First-principles data

Rb2InBiH in P2_1/m / r2SCAN+rVV10 / states at Fermi level with spin-orbit coupling 0.11 per eV per atom
Rb2AcTa2O7 in I4/mmm / r2SCAN / states at Fermi level with spin-orbit coupling 0.09 per eV per atom
HfPt5P in P4/mmm / r2SCAN / states at Fermi level with spin-orbit coupling 0.40 per eV per atom / cohesive energy with spin-orbit coupling 5.84 eV/atom
Zr3FeIr2Ga2Al in Cm / r2SCAN / states at Fermi level with spin-orbit coupling 0.27 per eV per atom
CaPdNpSe3 in P2_1/m / r2SCAN / states at Fermi level with spin-orbit coupling 0.50 per eV per atom
Tm2Re3Si5 in P4/mnc / r2SCAN / states at Fermi level with spin-orbit coupling 0.36 per eV per atom
IrPd2Ga8 in C2/m / r2SCAN / states at Fermi level with spin-orbit coupling 0.32 per eV per atom
Ca3Rh2Sn7 in Cmmm / r2SCAN / states at Fermi level with spin-orbit coupling 0.47 per eV per atom
Ti3Ta2NbC6 in C2/m / r2SCAN / states at Fermi level with spin-orbit coupling 0.29 per eV per atom / cohesive energy with spin-orbit coupling 7.63 eV/atom
Ag2Au in Cmcm / r2SCAN / states at Fermi level with spin-orbit coupling 0.28 per eV per atom
HoAu3Al7 in R-3c / r2SCAN / states at Fermi level with spin-orbit coupling 0.18 per eV per atom
WFeNiIr in I-4m2 / r2SCAN / states at Fermi level with spin-orbit coupling 0.48 per eV per atom / cohesive energy with spin-orbit coupling 5.93 eV/atom